{"compound": "YSc5Ni2", "space_group": "#63", "method": "DFT (r2SCAN)", "Y 4d PDOS at EF (states/eV/Y atom)": 0.87, "Sc 3d PDOS at EF (states/eV/Sc atom)": 0.94, "Ni 3d PDOS at EF (states/eV/Ni atom)": 0.30}
{"compound": "Ba2Mg3In4Ga", "space_group": "#115", "method": "DFT (r2SCAN)", "Ba 5d PDOS at EF (states/eV/Ba atom)": 0.49, "In 5s PDOS at EF (states/eV/In atom)": 0.039, "In 5p PDOS at EF (states/eV/In atom)": 0.51, "Ga 4s PDOS at EF (states/eV/Ga atom)": 0.043, "Ga 4p PDOS at EF (states/eV/Ga atom)": 0.19}